Q: What does PBE+D3 give for tetragonal LaC2 in I4/mmm?
A: The volume of the unit cell is 100.1 Å³, the number of atoms in the cell is 6 and the volume per atom is 16.69 Å³.

Q: What does DFT (r2SCAN) give for ZnAl$_2$GeN$_4$ in Pmn2$_1$?
A: The cell volume V is 174.2 Å³ and the number of formula units Z is 2.

Task: estimate the DFT (PBEsol) result for Ag$_2$TaAsO$_6$ in P$\bar{1}$.
Answer: volume of the conventional unit cell 287.3 Å³ and number of formula units Z 2

Task: estimate the r2SCAN+D3(BJ) result for K$_2$In$_2$IBr$_5$ in P1.
Answer: volume of the unit cell 366.4 Å³ and number of formula units Z 1

Task: estimate the DFT (r2SCAN) result for Cd$_4$HgS$_4$Te in Cm.
Answer: cell volume 545.2 Å³ and number of atoms in the cell 20

Task: estimate the r2SCAN+rVV10 result for Zn3InBi3 in P3.
Answer: cell volume V (Z = 11) 2044 Å³

Task: estimate the DFT (PBE) result for MgLa2TiO6 in P4/mmm.
Answer: unit cell volume (10 atoms) 122.4 Å³

Q: What does DFT (PBEsol) give for LaY$_2$Fe$_9$ in R$\bar{3}$m?
A: The cell volume (hexagonal axes) is 526.1 Å³ and the number of formula units Z is 3.

Task: estimate the DFT (PBEsol) result for TiCo2NiSi5 in P3m1.
Answer: unit-cell volume (Z = 1) 118.7 Å³

Task: estimate the MACE-MPA-0 (machine-learned potential) result for SrAl$_2$NbO$_6$ in R32.
Answer: unit cell volume (hexagonal axes, 30 atoms) 315.9 Å³

Q: What does r2SCAN+rVV10 give for Ta2Bi2O in P1?
A: The cell volume (Z = 16) is 1825 Å³.

Task: estimate the LDA+U result for Sr$_2$Zn$_2$GeSn in P$\bar{6}$m2.
Answer: cell volume V (6 atoms) 147.8 Å³

Q: What does PET-MAD-S 1.6+D3(BJ) (machine-learned potential) give for GaAl$_3$O$_6$ in Cm?
A: The cell volume is 192.1 Å³ and the number of formula units Z is 2.

Q: What does TM give for Mg$_2$Ir$_2$Li$_3$Zn in C222?
A: The volume of the unit cell (Z = 2) is 222.5 Å³.

Q: What does DFT (PBEsol) give for Ag$_2$HgGeSe$_2$Te$_2$ in Fmm2?
A: The unit cell volume is 913.2 Å³ and the number of formula units Z is 4.

Q: What does DFT (r2SCAN) give for Na$_2$SiN$_2$ in C2/m?
A: The unit cell volume is 154.0 Å³ and the number of atoms in the cell is 10.